Calculated properties

BaRh₂Ge₂ (I4/mmm, tetragonal); DFT-r2SCAN; mean phonon frequency (Ba) 84 cm-1; mean phonon frequency (Rh) 165 cm-1; mean phonon frequency (Ge) 185 cm-1
Zn₃NF₃ (Pm3̄m, cubic); DFT-r2SCAN; bulk modulus 144 GPa
2H-SnS2 (P-3m1), at 600 K; r2SCAN+rVV10; median speed (heat carriers along the worst direction) 1.5 km/s; median lifetime (heat carriers along the worst direction) 37 ps
AgBSe₂ (I4̄2d, tetragonal), neutral selenium vacancy, selenium-rich environment; DFT-r2SCAN (remark: ends as Ag on Se's site beside a vacancy of Ag); unrelaxed formation energy 4.14 eV; change of net moment 0.0 μB